Computed values

Q: What does DFT-r2SCAN give for amorphous Ni44Pt31P25 (remark: a learned potential made the glass; not converged)?
A: The thermoelectric power (TEP) at 300 K is 4.4 μV/K.

Q: What does DFT-r2SCAN give for ZrY glass (atomic ratio Zr:Y = 61:39) (remark: a learned potential made the glass; some cells are partly ordered; not converged)?
A: The thermoelectric power (TEP) at 300 K is 0.6 μV/K.

Q: What does DFT-r2SCAN give for TiCuB glass (atomic ratio Ti:Cu:B = 57:33:10) (remark: a learned potential made the glass; not converged)?
A: The thermoelectric power (TEP) at 300 K is 0.5 μV/K.

Q: What does DFT-r2SCAN give for TiMoPd glass (atomic ratio Ti:Mo:Pd = 59:27:14) (remark: a learned potential made the glass; not converged)?
A: The thermoelectric power (TEP) at 300 K is 1.2 μV/K.

Task: estimate the DFT-r2SCAN result for amorphous W78Ca22 (remark: a learned potential made the glass; the alloy has partly unmixed; not converged).
Answer: thermoelectric power (TEP) at 300 K 0.4 μV/K

Q: What does DFT-r2SCAN give for amorphous W35Ni25P25B15 (remark: a learned potential made the glass; not converged)?
A: The thermoelectric power (TEP) at 300 K is 0.2 μV/K.